When CdO (space group I4/m, tetragonal) (+3.6% [100] uniaxial strain) is calculated with r²SCAN, the theoretical band gap is 0.56 eV. When unstrained CdO (Fm-3m) is measured, the optical gap is 2.1 eV (mostly optical values, may exceed electronic gap).